DFT results

Within HISS, AuIn2 (space group Fm-3m, cubic) (+1.6% uniaxial strain along [111], other dimensions held) is found to have a lowest optical phonon at the zone centre (negative if imaginary) of 110.2 cm⁻¹.

The (100) surface of CdSnO3 (space group Pnma) (11.2 Å film) was studied in HSE06, where its mean distance to the nearest neighbour equals 2.058 Å, its distance between the film's outermost nuclei equals 10.50 Å and its shortest distance between two atoms equals 1.968 Å.

lead(IV) oxide (space group I4_1/amd, tetragonal) was studied in r2SCAN, where its energy relative to the Pnnm structure equals 76.42 meV/atom.

RbNaZrBr6 (space group P-31c) was studied in r2SCAN+rVV10, where its energy above hull equals 42 meV/atom, its cohesive energy equals 3.60 eV/atom and its density equals 3.50 g/cm³.

A substitutional chlorine impurity at the oxygen site (ClO) in Au2O(SeO3)2 (space group Pba2, orthorhombic) (site 2a at 0 0 0.69, in equilibrium with the phases into which the crystal would decompose) was studied in r2SCAN+rVV10 with HSE06 band edges, where its formation energy with Fermi level at valence band top (charge +1) equals -0.47 eV, its formation energy with Fermi level at valence band top (charge 0) equals 1.43 eV, its formation energy with Fermi level at valence band top (charge -1) equals 3.83 eV and its formation energy with Fermi level at valence band top (charge -2) equals 7.43 eV.

Mg5SSeTe3 (space group R3m) was studied in r2SCAN, where its formation energy equals -1.2 eV per atom.

Within r2SCAN+rVV10, CaPO3F·2H2O (space group P-1, triclinic) is found to have a highest phonon frequency of 3703 cm-1, a highest longitudinal phonon frequency at gamma of 3703 cm-1, a mean phonon frequency of 852 cm-1, a Debye temperature of the mean phonon frequency of 1634 K, a widest phonon gap of 1542 cm-1 and a zero point energy of 158.4 meV/atom.

Within r2SCAN, Y6MgSn2S14 (space group P3, trigonal) is found to have a bulk modulus of 64 GPa.

Lu2BiSbO8 (space group C2) was studied in revPBE0+SOC (remark: doubtful), where its energy of mixing from LuBiO4 and LuSbO4 in the C2/c structure equals 9.377 meV/atom.

Within r2SCAN, KBa3TaO6 (space group R-3c, rhombohedral) is found to have a nearest neighbours (Ta–O) of 2.02 Å, a nearest neighbours (K–O) of 2.63 Å and a nearest neighbours (Ba–O) of 2.76 Å.

Within r2SCAN, Pb2WO5 (space group C2/m, monoclinic) is found to have an electronic permittivity of 4.20, an ionic permittivity of 13.8, a refractive index of 2.05, a birefringence of 0.111, a reflectance below the gap of 0.118 and an electronic polarisability of 17.4 Å³ per formula unit.

CsMnHP3O10(100) (space group C2, monoclinic) (top layer a half layer of O, then P, O, a half layer of O and O) was studied in r2SCAN+U, where its surface energy equals 0.4 J/m².